Calculated properties

| formula | space group | functional | result |
|---|---|---|---|
| SrZrO3 | P63/mmc | r2SCAN | unit-cell volume 444.5 Å³; number of atoms in the cell 30 |
| ScCu5Ga7 | Imm2 | r2SCAN | unit-cell volume 373.1 Å³; number of formula units Z 2; volume per atom 14.35 Å³ |
| hafnium zirconate | I4_1/a | r2SCAN | unit-cell volume 267.0 Å³; number of atoms in the cell 24; volume per atom 11.13 Å³ |
| V2GaSi | P63/mmc | PBEsol | unit-cell volume 117.5 Å³; number of atoms in the cell 8 |